First-principles data

2H-tungsten ditelluride, 2D slab, 3L
functional: LDA
cleaving energy: 0.36 J/m2

GaYN<sub>2</sub> (P-4m2, #115)
functional: rSCAN
mean atomic volume: 14.7 A^3/atom

Ti5Ge3 (P63/mcm)
functional: r2SCAN
D<sub>calc</sub>: 5.92 g/cc
formation energy with respect to competing phases: -44 meV/atom
E<sub>coh</sub>: 5.13 eV atom⁻¹
density of states at the Fermi energy: 0.55 per eV per atom

CaAl2Si2-type Mg<sub>2</sub>BaAs<sub>2</sub> (P-3m1, #164)
functional: PBE
static relative permittivity: 16.8

Zn<sub>2</sub>SrSb<sub>2</sub> (P-3m1, #164)
functional: PBE+D3(BJ)
remark: doubtful
average DOS within approximately ±0.2 eV of the Fermi level: 0.038 states/eV per atom

V<sub>2</sub>ZrHfSi<sub>2</sub>Ge<sub>2</sub> (Pmm2, #25), (2,2) superlattice
functional: PBEsol
ΔH<sub>f</sub>: -0.37 eV atom⁻¹

Au<sub>2</sub>Th<sub>3</sub>Ba (P4/mmm, #123)
functional: r2SCAN
mean atomic volume: 30.2 A^3/atom

NaBi2InO6 (R3), temperature: 300
functional: Boltzmann equation in PET-MAD, on a structure that the potential relaxed and DFT didn't
average κ<sub>L</sub> at 300 K (MLIP, BTE): 2.37 W/(m·K)
lattice thermal conductivity along the most conductive direction at 300 K from the Boltzmann transport equation with a machine-learned potential: 2.59 W/(m·K)
phonon thermal conductivity κ<sub>ph</sub> in the direction where it is lowest, from the Boltzmann equation with an ML potential at 300 K: 1.92 W/(m·K)
highest-to-lowest directional ratio of lattice thermal conductivity κ<sub>l</sub> at 300 K obtained by solving the BTE with a machine learning potential (MLP): 1.35
MLIP-BTE average κ<sub>lat</sub> at 300 K with no isotope scattering: 2.37 W/(m·K)
avg. phonon linewidth/frequency (300 K, BTE, ML potential): 3.7 %

Sn<sub>2</sub>LiAs<sub>2</sub> (P-3m1, #164)
functional: r2SCAN
D<sub>calc</sub>: 5.26 g/cc
formation energy with respect to competing phases: 69 meV/atom
E<sub>coh</sub>: 2.99 eV atom⁻¹
density of states at the Fermi energy: 0.38 per eV per atom

CoGeB<sub>2</sub>O<sub>6</sub> (R-3, #148), double counting: following, kelvin: 1200
functional: PBEsol+DMFT at 1200 K
relative DMFT spectral weight of the magnetic ions at the poorer gap edge (taken as 0 for no gap or a gap set by a wide band): 0.0 %

Cr<sub>3</sub>CN (Cmcm, #63)
functional: r2SCAN
ΔH<sub>f</sub>: -0.21 eV atom⁻¹

CoCs<sub>3</sub>S<sub>3</sub> (C2/m, #12)
functional: PBEsol
D<sub>calc</sub>: 4.09 g/cc
density of states at the Fermi energy: 1.14 per eV per atom